Computed values

We ran LDA on Mn2SbBi (space group R-3m) (with the lattice vectors of Sc2SbBi) and found that its net magnetic moment μ is 2.0 μB per atom.
We ran r2SCAN on MoFe3Pt12 (space group P4/mmm) and found that its electronic density of states N(EF) with SO coupling is 0.65 per eV per atom.
We ran r2SCAN on Ti2AgH2 (space group I4/mmm) and found that its electronic density of states near the Fermi level (within about 0.2 eV) is 0.662 states/eV per atom.
When PdO2F (space group C222_1) (ε_biax = +1.5% in the (010) plane) is calculated with LDA, the computed energy gap is 0.0 eV.
We ran r2SCAN with HSE06's shift on melt-quenched amorphous Ge38Sb15Te47 (remark: a learned potential made the glass) and found that its refractive index at 1550 nm is 5.039.
When an oxygen vacancy (VO) in Mg5CdO6 (space group C2/m) (8j site at (0.24, 0.18, 0.24)) is calculated with r2SCAN with HSE06 band edges (remark: further charges may be stable), the PL band width W(300 K) for electron capture by the +2 state is 0.67 eV.
We ran r2SCAN+U on FeCmO3 (space group R3c) and found that its computed Eg^dir is 2.77 eV.
When CuGeSbO5 (space group C2/c) is calculated with r2SCAN, the average Bader volume per Cu atom is 13.4 Å^3, the average Bader volume per Ge atom is 7.6 Å^3, the average Bader volume per Sb atom is 9.0 Å^3 and the average Bader volume per O atom is 13.0 Å^3.
When the bismuth 4f core state in SrBiO3 (space group P2_1/c) (reference: bismuth, in space group 166) is calculated with r2SCAN, the core-level binding energy referenced to the VBM is 157.30 eV, the BE shift is 0.30 eV, the ΔBE (initial-state contribution) is -0.57 eV and the final-state screening contribution to the chemical shift is 0.88 eV.
When BaSrBi2O5 (space group Pnma) is calculated with MACE-MPA-0 (machine-learned potential), the mixing enthalpy with respect to Pnma Sr2Bi2O5 and Pnma Ba2Bi2O5 is -3.145 meV per atom.
We ran r2SCAN with spin–orbit coupling on Pb2(HF2)F3 (space group Cmcm) and found that its spin-splitting energy ΔE (VB) is 0.00 meV, its spin-splitting coefficient αVB is 0.00 eV Å, its conduction-band spin splitting Δc is 0.00 meV and its k-linear conduction-band spin-splitting coefficient is 0.00 eV Å.
We ran HSE06 on a copper-for-carbon substitution (CuC) in zinc-blende silicon carbide (remark: further charges may be stable) and found that its zero-phonon transition energy for hole capture by the q = +2 defect is 1.17 eV, its lattice relaxation energy for hole capture by the +2 charge state is 0.72 eV, its mean phonon energy ħω for hole capture at q = +2 is 52 meV and its classical energy barrier for hole capture by multiphonon emission at charge +2 is 0.07 eV.